{"compound": "K2Cd(N3)4", "space_group": "C2/m", "method": "r2SCAN+U, scaled to measurement", "energy of Mn²⁺'s emission from r2SCAN+U [eV]": 1.65}
{"compound": "Li2CdCl4", "space_group": "Imma", "method": "r2SCAN+U, scaled to measurement", "energy of Mn²⁺'s emission from r2SCAN+U [eV]": 1.97}
{"compound": "Rb₂MgB₂O₅", "space_group": "C2, no. 5", "method": "r2SCAN+U, scaled to measurement", "energy of Mn²⁺'s emission from r2SCAN+U [eV]": 2.13}
{"compound": "CaIrO3-type MgGeO₃", "method": "r2SCAN+U, scaled to measurement", "energy of Mn²⁺'s emission from r2SCAN+U [eV]": 1.85}